Calculated properties

DFT-HSE06 predicts that diffusion of B-site Al via B vacancies in zinc-blende BAs (F4̄3m, #216) (charge state -3) (remark: The r2SCAN search in 216 sites also met a path whose top is at only about 3.4 eV) has a 3D migration energy barrier E_m of 3.87 eV and a highest saddle-point energy for solute jumps of 1.08 eV.
DFT-r2SCAN predicts that diffusion of C-site B via C vacancies in 4H-SiC (P6₃mc, #186) (charge state -1) has a 2D migration barrier in the (0 0 1) plane of 4.20 eV, a highest saddle-point energy for solute jumps of 3.36 eV and an upper limit of the migration energy for three-dimensional diffusion of 4.45 eV.
DFT-r2SCAN predicts that Ge migration by the vacancy mechanism in TaC (Fm-3m) (rock-salt, on Ta's site, paired with a vacancy of Ta) (remark: The lowest form has the vacancy as far from the guest as the definition allows, so they may repel, and be kept together only by the definition) has a 3D migration energy barrier E_m of 4.36 eV and a highest saddle-point energy for solute jumps of 1.27 eV.
RPA+ on r²SCAN's orbitals predicts that F interstitial migration in Si (charge state -1) (remark: not checked against measurements) has an energy barrier for migration in three dimensions of 0.64 eV.
HSE06 on a learned potential's paths predicts that F interstitial migration in RbThSe₂F (P2₁/m, #11) (ion charge: -1, path: the easiest) has an E_m of 0.50 eV.
r²SCAN+U on a learned potential's paths gives O migration by the vacancy mechanism in NiAl2O4 (Imma) (charge: -2, path: the easiest) an E_m of 0.73 eV.
DFT-r2SCAN gives B interstitial migration in tetragonal ZrO₂ (charge state +3) (remark: With this defect the whole of the smaller supercell can distort from the tetragonal structure, and fall in r2SCAN by 0.2 eV; this method missed its lab check) a migration energy barrier E_m within the (0 0 1) plane of 1.14 eV.
RPA+ on r²SCAN's orbitals predicts that S interstitial migration in bixbyite Y₂O₃ (charge state -2) (remark: In r2SCAN a form with the displaced host atom further from the guest, or the host further rearranged, lies up to 1.1 eV below the lowest compact form; this method missed its lab check) has an energy barrier for migration in three dimensions of 1.78 eV.
DFT-HSE06 gives H migration by the interstitial mechanism in Sc2O3 (Ia-3) (bixbyite, charge +1) a 3D migration energy barrier E_m of 0.94 eV.
CCSD(T) embedded in RPA+ gives Ca vacancy diffusion in fluorite-type CaF₂ (charge state -2) (remark: not checked against measurements) an E_m (shortest jump, 3.85 Å) of 2.30 eV.
DFT-HSE06 gives B interstitial migration in wurtzite BeO (charge state +3) (remark: r2SCAN's barrier changed by +0.32 eV from the smaller supercell to the larger, so it may not be converged in the cell's size; this method missed its lab check) an energy barrier for migration in three dimensions of 1.77 eV.
DFT-r2SCAN predicts that Zr interstitial migration in zinc-blende BN (charge state +4) (remark: In r2SCAN a form with the displaced host atom further from the guest, or the host further rearranged, lies up to 0.6 eV below the lowest compact form; this method missed its lab check) has an energy barrier for migration in three dimensions of 3.83 eV.
DFT-r2SCAN gives Mg interstitial migration in zinc-blende ZnS (charge state +2) (remark: this method missed its lab check) an energy barrier for migration in three dimensions of 0.91 eV.
RPA+ on r²SCAN's orbitals predicts that Mn interstitial migration in ordered zinc-blende SiGe (charge state 0, unpaired electrons: 3) has an energy barrier for migration in three dimensions of 0.58 eV.
DFT-r2SCAN predicts that diffusion of La-site Al via La vacancies in hexagonal La₂O₃ (P3̄m1, #164) (charge state -3) (remark: The lowest form's or the saddle's largest moves, in the smaller cell and then in HSE06, add up to over 0.8 Å, so HSE06's value is less sure) has a 2D migration barrier in the (0 0 1) plane of 1.51 eV, a highest saddle-point energy for solute jumps of 1.51 eV and an upper limit of the migration energy for three-dimensional diffusion of 2.36 eV.
DFT-HSE06 predicts that Ga migration by the vacancy mechanism in InP (F-43m) (zinc-blende, on In's site, paired with a vacancy of In, charge -3) has a 3D migration energy barrier E_m of 2.33 eV and a highest saddle-point energy for solute jumps of 2.33 eV.